Simulation summary

r2SCAN run on orthorhombic ZnTi₄N₃ (space group Cmcm) finished: bulk modulus = 207 GPa
PBEsol run on VMoP2 (space group Imm2) finished: bulk modulus = 217 GPa
r2SCAN run on antiperovskite Er₃AlC finished: bulk modulus = 90 GPa
r2SCAN run on monoclinic Mg₂NiSn₂ (space group C2/m) finished: bulk modulus = 58 GPa
HSE06 run on tetragonal Y₃Pd₂Ga (space group P4/mmm) finished: bulk modulus = 82 GPa
r2SCAN+U run on CuMg14NiO16 (space group Pmmm) finished: bulk modulus = 170 GPa
r2SCAN+rVV10 run on monoclinic Sb₃Se₄ (space group C2/m) finished: bulk modulus = 36 GPa
r2SCAN run on orthorhombic Ga₂SiF₆ (space group Pnnm) finished: bulk modulus = 14 GPa
r2SCAN run on orthorhombic Sc₂Pt₃Ge₂ (space group Pbam) finished: bulk modulus = 165 GPa
HSE06 run on trigonal WVN (space group P3m1) finished: bulk modulus = 318 GPa
r2SCAN+U run on Sr2MnTaO6 (space group P21/c) finished: bulk modulus = 156 GPa
PET-OMAD-S (machine-learned potential) run on triclinic KCdSbBr₃Cl₃ (space group P1) finished: bulk modulus = 13 GPa